Calculated properties

With PBEsol+DMFT, we obtain for a neutral vacancy on the Ag sublattice in intermetallic Co2AgAl4 [R-3m] (periodic cell with 28 atoms) a largest long-lived d-shell local moment in the paramagnetic state of 0.370 μB and an instantaneous d-shell moment (maximum over sites) of 1.401 μB. Calculations on MnCo2Ge [Fm-3m] (+2% biaxial strain in the (111) plane) with PBEsol+DMFT yield a largest long-lived d-shell local moment in the paramagnetic state of 3.422 μB and an instantaneous d-shell moment (maximum over sites) of 3.598 μB. With PBEsol+DMFT, we obtain for Mn2SnPb3 [Fmm2] (+2.4% biaxial strain in the (001) plane, other dimensions held) a largest long-lived d-shell local moment in the paramagnetic state of 3.347 μB and an instantaneous d-shell moment (maximum over sites) of 3.527 μB. Calculations on Sr3NiBi2O9 [P-3m1] with PBEsol+DMFT yield a largest long-lived d-shell local moment in the paramagnetic state of 0.243 μB, an instantaneous d-shell moment (maximum over sites) of 1.304 μB and a mass enhancement factor of 1.585. Calculations on NbW [Cmmm] (at 10 GPa) with PBEsol+DMFT yield a largest long-lived d-shell local moment in the paramagnetic state of 0.000 μB, an instantaneous d-shell moment (maximum over sites) of 1.705 μB and a mass enhancement factor of 1.042. Calculations on tantalum tungsten vanadium sulfide (TaWV2S8) [Pmm2] with PBEsol+DMFT yield a largest long-lived d-shell local moment in the paramagnetic state of 0.766 μB, an instantaneous d-shell moment (maximum over sites) of 1.908 μB and a mass enhancement factor of 1.480. With PBEsol+DMFT, we obtain for the (0001) surface of CrRh2 [P63/mmc] (6.4 Å film) a largest long-lived d-shell local moment in the paramagnetic state of 0.297 μB, an instantaneous d-shell moment (maximum over sites) of 2.037 μB and a mass enhancement factor of 1.273. With PBEsol+DMFT, we obtain for scandium cobalt nickel germanide (ScCoNiGe2) [I-4m2] a largest long-lived d-shell local moment in the paramagnetic state of 0.408 μB, an instantaneous d-shell moment (maximum over sites) of 1.416 μB and a mass enhancement factor of 1.447. Calculations on a neutral Cr antisite on the Al site (next to 11 Al and 1 Cr) in intermetallic CrAl8 [I4/mmm] (periodic cell with 27 atoms) with PBEsol+DMFT yield a largest long-lived d-shell local moment in the paramagnetic state of 2.717 μB and an instantaneous d-shell moment (maximum over sites) of 3.165 μB.